Simulation summary

Calculations on WSCl4 (P-1) (at 1.5 GPa) with rVV10 yield a lowest Γ-point phonon frequency excluding acoustic modes (imaginary reported as negative) of 53.77 cm⁻¹.
With r2SCAN+rVV10, we obtain for orthorhombic Ba5Al2S8 (Cmce) an average Bader charge of Ba of 1.49 e, an average Bader charge of Al of 2.33 e and an average Bader charge of S of -1.51 e.
Calculations on LiIn2AsSe2 (I-4m2) with r2SCAN+rVV10 yield an effective hole mass parallel to the ab plane of 0.54 m0 and a c-axis hole effective mass of 0.97 m0.
Calculations on trigonal Sr3Mg2Cu2As4 (P-3m1) (at T = 600 K) with r²SCAN yield an intragranular κ_lat along the a axis (grain size 100 nm) of 1.8 W m-1 K-1, an intragranular κ_lat along the b axis (grain size 100 nm) of 1.8 W m-1 K-1 and a κ_L along c in a single 100 nm grain of 1.3 W m-1 K-1.